DFT results

formula & space group & theory & remark & result \\
\hline
DyAl2 & Fd-3m & r2SCAN & other calculations of this phase find no net moment & total spin moment 4.92 μB per formula unit \\
cubic Ag$_2$TcBr$_6$ & Fm$\bar{3}$m & r2SCAN & - & magnetic moment per formula unit 0.00 μB \\